Computed values

Crystal, Space group, Method, Result
Cu6SnWS8, P-4m2, DFT (r2SCAN), interband absorption edge 0.63 eV; solar energy absorption of an opaque layer 61 %; luminous transmittance T_lum for a 10 nm thin film 40 %; bandwidth of hyperbolic dispersion 0.00 eV; average imaginary part of the interband relative permittivity (800–2500 nm) 8.8
In5P3Te3, Pmm2, r2SCAN+rVV10, interband absorption edge 1.16 eV; solar energy absorption of an opaque layer 67 %; luminous transmittance T_lum for a 10 nm thin film 48 %; bandwidth of hyperbolic dispersion 0.00 eV; average imaginary part of the interband relative permittivity (800–2500 nm) 0.84
ZrTeS, P3m1, r2SCAN+rVV10, interband absorption edge 0.47 eV; quasi-static Q_LSPR (−ε1/ε2) at 633 nm 0.06; solar energy absorption of an opaque layer 59 %; luminous transmittance T_lum for a 10 nm thin film 50 %; bandwidth of hyperbolic dispersion 0.00 eV; average imaginary part of the interband relative permittivity (800–2500 nm) 10